DFT results

Sr3Th2PaP6 (#12) by r²SCAN+rVV10 -> energy above hull 9 meV/atom, cohesive energy 5.45 eV/atom, states at Fermi level 0.41 per eV per atom, unenhanced Sommerfeld coefficient 11.5 mJ/(mol K²), density 5.95 g/cm³, formation energy with spin-orbit coupling -1.565 eV/atom
ScMgIrPd (#99) by DFT (r2SCAN) -> energy above hull 74 meV/atom, cohesive energy 5.09 eV/atom, states at Fermi level 0.21 per eV per atom, unenhanced Sommerfeld coefficient 2.00 mJ/(mol K²), density 9.45 g/cm³, formation energy with spin-orbit coupling -0.832 eV/atom
MnIrO4 (#14) by r²SCAN+U -> energy above hull 13 meV/atom, states at Fermi level 0.08 per eV per atom, unenhanced Sommerfeld coefficient 1.20 mJ/(mol K²), density 8.62 g/cm³, formation energy with spin-orbit coupling -1.443 eV/atom
Ag5In (P-62m) by DFT (r2SCAN) -> energy above hull 0.0 meV/atom, cohesive energy 2.83 eV/atom, states at Fermi level 0.24 per eV per atom, unenhanced Sommerfeld coefficient 3.42 mJ/(mol K²), density 10.09 g/cm³